## Rb2LiVS4 (space group No. 70)
HSE results
cell volume: 1841 Å³
number of formula units Z: 8

## Pb2MnI6 (space group No. 162)
r²SCAN+U+rVV10 results
unit cell volume (9 atoms): 360.6 Å³

## Lu3C4I2 (space group C2/m)
r²SCAN+rVV10 results
unit cell volume (18 atoms): 350.1 Å³

## alpha-titanium (space group No. 194)
MEAM (force field) results
unit cell volume: 34.70 Å³
number of atoms in the cell: 2
volume per atom: 17.35 Å³

## Ca2Al3 (space group Fdd2)
PET-OMAD-S (machine-learned potential) results
unit cell volume (40 atoms): 956.7 Å³

## InAlSe3 (space group No. 12)
GGA-PBE results
unit-cell volume (20 atoms): 503.1 Å³

## CuPt-ordered In0.5Al0.5P (space group No. 160)
GGA-PBEsol results
cell volume (hexagonal axes): 273.7 Å³
number of atoms in the cell: 12

## FePd6Cu (space group No. 123)
r²SCAN results
unit cell volume: 114.1 Å³
number of atoms in the cell: 8

## 1212-type TlBa2PrCu2O7
r²SCAN results
cell volume (13 atoms): 192.0 Å³

## B2NP (space group No. 187)
rev-vdW-DF2 results
volume of the unit cell: 48.74 Å³
number of atoms in the cell: 4

## SrBiBS4 (space group No. 12)
r²SCAN+rVV10 results
unit cell volume (28 atoms): 644.6 Å³

## RuRh2 (space group No. 139)
PET-OMAD-S (machine-learned potential) results
unit cell volume: 80.63 Å³
number of formula units Z: 2

## K2SrCdP2 (space group No. 26)
r²SCAN results
volume of the unit cell (Z = 2): 324.2 Å³

## CeNb6Ru3 (space group No. 12)
r²SCAN results
unit-cell volume: 698.8 Å³
number of formula units Z: 4

## CaPb2 (space group No. 194)
GGA-PBE results
unit cell volume (Z = 2): 197.2 Å³
volume per atom: 32.86 Å³

## MnWCl7 (space group P42/mmc)
r²SCAN+rVV10 results
unit cell volume: 497.3 Å³
number of formula units Z: 2

## zinc-blende indium(III) antimonide (space group No. 216)
PBE+D3(BJ) results
cell volume (Z = 4): 284.2 Å³

## CaBe2N2 (space group No. 140)
r²SCAN results
volume of the conventional unit cell (Z = 8): 424.4 Å³

## Rb2LiIrI6 (space group P-3m1)
GGA-PBEsol results
unit cell volume: 373.9 Å³
number of atoms in the cell: 10

## HfMoO5 (space group No. 62)
r²SCAN results
unit cell volume: 436.2 Å³
number of atoms in the cell: 28
volume per atom: 15.58 Å³

## ScZrSi2As2 (space group No. 99)
HSE12s results
unit-cell volume (Z = 1): 108.3 Å³
volume per atom: 18.05 Å³

## Cs2CaCl4 (space group I4/mmm)
r²SCAN results
volume of the conventional unit cell: 501.2 Å³
number of atoms in the cell: 14
volume per atom: 35.80 Å³

## RbHgFe2Cl8 (space group No. 12)
r²SCAN+U+rVV10 results
unit-cell volume (24 atoms): 669.4 Å³
volume per atom: 27.89 Å³

## Hf3AgGa2 (space group No. 123)
GGA-PBEsol results
unit-cell volume (Z = 1): 107.7 Å³
volume per atom: 17.95 Å³

## YGaAlSi (space group No. 63)
r²SCAN results
unit cell volume (16 atoms): 301.9 Å³

## Ba2SrSn3O9 (space group No. 123)
GGA-PBE results
volume of the unit cell (Z = 1): 214.8 Å³

## ScInN2 (space group No. 166)
PET-OMat-S+D3(BJ) (machine-learned potential) results
unit cell volume (hexagonal axes): 287.1 Å³
number of formula units Z: 6

## TbS2 (terbium disulfide) (space group No. 14)
r²SCAN results
conventional cell volume (12 atoms): 243.7 Å³
volume per atom: 20.31 Å³

## InPS (space group No. 11)
PET-OMat-S (machine-learned potential) results
unit-cell volume: 126.7 Å³
number of formula units Z: 2
volume per atom: 21.11 Å³

## RbCu2VS4 (space group Ama2)
PBE+U results
volume of the conventional unit cell (32 atoms): 769.3 Å³

## CsCuF4 (space group No. 140)
GGA-PBE results
unit-cell volume: 518.9 Å³
number of formula units Z: 4

## Lu7Pt16Cu8Be (space group No. 139)
r²SCAN results
unit cell volume: 1000 Å³
number of formula units Z: 2
volume per atom: 15.63 Å³